Simulation summary

Task: estimate the revPBE result for epsilon-TiH2.
Answer: unit-cell volume 43.98 Å³ and number of atoms in the cell 6

Task: estimate the DFT (LDA) result for CsCl-type AlRu.
Answer: cell volume 25.90 Å³, number of formula units Z 1 and volume per atom 12.95 Å³

Task: estimate the DFT (r2SCAN) result for Ti7Co6 (R-3m, No. 166).
Answer: unit-cell volume (hexagonal axes, Z = 3) 516.0 Å³

Task: estimate the DFT (r2SCAN) result for NaInTe2 (I4/mcm).
Answer: volume of the conventional unit cell (Z = 4) 509.3 Å³ and volume per atom 31.83 Å³